Task: estimate the r2SCAN result for CuAu-ordered In0.5Al0.5As.
Answer: K0 66 GPa

Q: What does r²SCAN+rVV10 give for C4H16I4N2O2Pb in P21/c?
A: The K0 is 18 GPa.